DFT results

r²SCAN predicts that rhombohedral AgCu3Ni in R3m, rhombohedral has a density of states N(E) averaged over approximately EF ± 0.2 eV of 0.445 states/eV per atom, a spin polarization near the Fermi level of -27.38 % and a largest atomic spin magnetic moment of 0.445 μ_B.
LDA gives HfPt2Au in P4/mmm (on the lattice of HfPt2Ni) a density of states N(E) averaged over approximately EF ± 0.2 eV of 1.084 states/eV per atom and an average band velocity magnitude at EF of 2.081 10⁵ m/s.
MS-PBEl gives tetragonal Mg3Pd2Pt in P4/mmm, tetragonal (remark: doubtful) a density of states N(E) averaged over approximately EF ± 0.2 eV of 0.208 states/eV per atom.
r2SCAN+rVV10 gives Sc2InSe in R3m (on the lattice of Sc2InS) a density of states N(E) averaged over approximately EF ± 0.2 eV of 0.574 states/eV per atom and an average band velocity magnitude at EF of 3.707 10⁵ m/s.
r2SCAN+rVV10 gives trigonal SiSnTe3 in P-31m, trigonal ((0001) plane strained biaxially by +1.5%) a density of states N(E) averaged over approximately EF ± 0.2 eV of 0.409 states/eV per atom, a strain energy Es of 3.131 meV per atom and a mean in-plane stress σ∥ (positive = tensile) of 1.077 GPa.
WC predicts that orthorhombic PtSi2 in Pnnm, orthorhombic has a density of states N(E) averaged over approximately EF ± 0.2 eV of 0.324 states/eV per atom.
r²SCAN gives cubic Ag3Pt in Pm-3m, cubic (+2% strain applied along the [001] axis) a density of states N(E) averaged over approximately EF ± 0.2 eV of 0.285 states/eV per atom, an average band velocity magnitude at EF of 9.943 10⁵ m/s, a strain energy Es of 1.642 meV per atom and a uniaxial tensile stress (negative in compression) of 1.526 GPa.
rev-vdW-DF2 gives hexagonal Au2Sn3 in P63/mmc, hexagonal a density of states N(E) averaged over approximately EF ± 0.2 eV of 0.441 states/eV per atom.